DFT results

SrSnN2 [I-42d] by DFT-PBEsol => unit-cell volume (16 atoms) 268.2 Å³, volume per atom 16.76 Å³
Li$_4$RuSiO$_6$ [No. 5] by DFT-r2SCAN => unit cell volume (24 atoms) 201.4 Å³
CaCeCu$_2$Si$_2$ [No. 164] by DFT-r2SCAN => unit cell volume 117.3 Å³, number of formula units Z 1, volume per atom 19.55 Å³
C3Ge12Si [R3m] by DFT-r2SCAN => unit-cell volume (hexagonal axes) 883.7 Å³, number of formula units Z 3, volume per atom 18.41 Å³